Calculated properties

Mg3IrPd2In3 in P-62m | r2SCAN | V/N 18 Å³/atom
LaRuRhAs2 in I-4m2 | r2SCAN | average interband dielectric loss factor ε″ over the 800–2500 nm band 23